DFT results

When NaCoF3 (R3c) is calculated with r2SCAN+U, the E_AFM − EFM at the same geometry is -28.7 meV per magnetic atom, the change in ferromagnetic stabilization energy per 1% increase in volume is 0.53 meV per magnetic atom, the excess volume ΔV/V of the FM configuration over the antiparallel configuration is 0.18 % and the ratio of local moment magnitudes in the ferromagnetic state to those in the antiferromagnetic state is 1.01.